Calculated properties

## α-Pb3V2O8 (space group C2)
r2SCAN results
E above hull: 0.0 meV per atom
cohesive energy Ec: 5.19 eV atom⁻¹
mass density: 7.11 g/cc
formation energy with SOC: -1.998 eV atom⁻¹
experiment: Pb3V2O8 (P21/c): formation enthalpy = -2374 kJ/mol (298 K)

## Ge₃Ir₂Te₃ (space group R3̄, rhombohedral)
r2SCAN results
E above hull: 0.0 meV per atom
cohesive energy Ec: 4.49 eV atom⁻¹
mass density: 8.95 g/cc
formation energy with SOC: -0.384 eV atom⁻¹

## Tl2NbBr4Cl2 (space group C2/m)
r²SCAN+rVV10 results
E above hull: 2 meV per atom
cohesive energy Ec: 3.41 eV atom⁻¹
mass density: 5.66 g/cc
formation energy with SOC: -1.144 eV atom⁻¹

## C₁₉H₁₄NOPS (space group P1̄, triclinic)
r²SCAN+rVV10 results
E above hull: 207 meV per atom
cohesive energy Ec: 5.27 eV atom⁻¹
mass density: 1.41 g/cc

## RbUBr₅ (space group C2/c, monoclinic)
r²SCAN+U results
E above hull: 36 meV per atom
mass density: 4.22 g/cc

## K₂LiLuBi₂ (space group Ibam, orthorhombic)
r²SCAN+rVV10 results
E above hull: 9 meV per atom
cohesive energy Ec: 2.91 eV atom⁻¹
mass density: 5.39 g/cc
formation energy with SOC: -0.705 eV atom⁻¹

## CsPu₃F₉ (space group P6̄m2, hexagonal)
r²SCAN+U results
E above hull: 125 meV per atom
mass density: 6.05 g/cc

## Cs3SmU2S6 (space group C2/m)
r²SCAN+rVV10 results
E above hull: 0.0 meV per atom
mass density: 5.58 g/cc
net magnetisation without the 4f contribution: 6 μB per formula unit
formation energy with SOC: -1.874 eV atom⁻¹

## MgInMoO₄ (space group Imma, orthorhombic)
r²SCAN+U results
E above hull: 28 meV per atom
mass density: 5.69 g/cc

## MgTeO₄ (space group P2/c, monoclinic)
r2SCAN results
E above hull: 0.0 meV per atom
cohesive energy Ec: 4.33 eV atom⁻¹
mass density: 5.43 g/cc
formation energy with SOC: -1.763 eV atom⁻¹

## Sr₂WO₅ (space group Cmcm, orthorhombic)
r2SCAN results
E above hull: 161 meV per atom
cohesive energy Ec: 6.03 eV atom⁻¹
mass density: 5.45 g/cc
formation energy with SOC: -2.802 eV atom⁻¹

## (NH4)(N3) (space group Pmna)
r²SCAN+rVV10 results
E above hull: 178 meV per atom
cohesive energy Ec: 3.65 eV atom⁻¹
mass density: 1.43 g/cc
experiment: density = 1.346 g/cm³ (orthorhombic)

## WMo₃Te₂Se₆ (space group P6̄m2, hexagonal)
r²SCAN+rVV10 results
E above hull: 24 meV per atom
cohesive energy Ec: 4.55 eV atom⁻¹
mass density: 7.62 g/cc
formation energy with SOC: -0.574 eV atom⁻¹

## TlNpH2F8 (space group P-1)
r²SCAN+rVV10 results
E above hull: 68 meV per atom
cohesive energy Ec: 4.27 eV atom⁻¹
mass density: 5.63 g/cc
formation energy with SOC: -2.683 eV atom⁻¹

## Ruddlesden-Popper Ba₂ZrO₄ (space group I4/mmm, tetragonal)
r2SCAN results
E above hull: 0.0 meV per atom
cohesive energy Ec: 6.40 eV atom⁻¹
mass density: 6.02 g/cc

## K₂TaNbO₆ (space group P4mm, tetragonal)
r2SCAN results
E above hull: 2 meV per atom
cohesive energy Ec: 6.16 eV atom⁻¹
mass density: 5.80 g/cc
formation energy with SOC: -2.849 eV atom⁻¹